Simulation summary

hybrid DFT (HSE06) gives Pd4Ag2ZnHg [P4/mmm] a conventional cell volume of 129.1 Å³, a number of atoms in the cell of 8 and a volume per atom of 16.13 Å³. DFT (PBEsol) gives Sn3Se4 [C2/m] a conventional cell volume of 382.0 Å³ and a number of formula units Z of 2. DFT (r2SCAN) gives Sr6La3Cu3Ti3O20 [Cm] a conventional cell volume of 912.8 Å³, a number of formula units Z of 2 and a volume per atom of 13.04 Å³. r²SCAN+D3(BJ) predicts that Sn4SSe6Te [P3m1] has a conventional cell volume (12 atoms) of 319.2 Å³. DFT (r2SCAN) predicts that Hf2CuGa3 [R-3m] has a conventional cell volume (hexagonal axes, Z = 3) of 287.8 Å³. DFT (r2SCAN) predicts that Sr2PdPt [Fm-3m] has a conventional cell volume of 396.8 Å³ and a number of formula units Z of 4. hybrid DFT (HSE06) gives K4MnPd3F12 [P-1] a conventional cell volume of 306.4 Å³ and a number of atoms in the cell of 20. r²SCAN+rVV10 predicts that Be2(BH4)F3 [P21] has a conventional cell volume of 195.8 Å³, a number of formula units Z of 2 and a volume per atom of 9.790 Å³. DFT (PBEsol) gives Co2In3 [P-3m1] a conventional cell volume of 85.50 Å³ and a number of formula units Z of 1. r²SCAN+rVV10 predicts that CdIn4P4Se [R3m] has a conventional cell volume (hexagonal axes, 30 atoms) of 780.3 Å³. SevenNet-0 (machine-learned potential) predicts that MgZnSn2O6 [R3] has a conventional cell volume (hexagonal axes) of 354.8 Å³, a number of formula units Z of 3 and a volume per atom of 11.83 Å³. DFT (r2SCAN) gives Cs2GeTe4 [Pnma] a conventional cell volume (Z = 4) of 1166 Å³. HISS predicts that Pd3Se4 [C2/m] has a conventional cell volume (14 atoms) of 273.2 Å³. r²SCAN+rVV10 predicts that Cs3As9P2 [Pbcn] has a conventional cell volume (Z = 4) of 1914 Å³. DFT (r2SCAN) gives In2Al3As3Bi2 [Imm2] a conventional cell volume (Z = 2) of 569.8 Å³. PET-OMAD-S+D3(BJ) (machine-learned potential) predicts that LiAlCl2Br2 [Cm] has a conventional cell volume of 254.8 Å³ and a number of atoms in the cell of 12. hybrid DFT (HSE06) gives LaZnPO [P4/nmm] a conventional cell volume (Z = 2) of 145.6 Å³ and a volume per atom of 18.20 Å³. DFT (r2SCAN) gives Ti4GeBi2 [I4/mcm] a conventional cell volume (Z = 4) of 556.9 Å³. PET-OMat-S (machine-learned potential) gives double perovskite Sr2NiMoO6 [I4/m] a conventional cell volume (Z = 2) of 251.2 Å³. MACE-MPA-0 (machine-learned potential) predicts that cubic perovskite CsPbF3 has a conventional cell volume of 118.3 Å³ and a number of atoms in the cell of 5. DFT (r2SCAN) predicts that AuTaO4 [Pbcm] has a conventional cell volume of 307.9 Å³ and a number of formula units Z of 4. PET-OMat-S (machine-learned potential) gives B2 PtAl [Pm-3m] a conventional cell volume (Z = 1) of 29.52 Å³. rVV10 gives AuN2Te [P-1] a conventional cell volume of 210.5 Å³ and a number of atoms in the cell of 8. SevenNet-l3i5 (machine-learned potential) gives delafossite PtCoO2 a conventional cell volume (hexagonal axes, 12 atoms) of 126.7 Å³.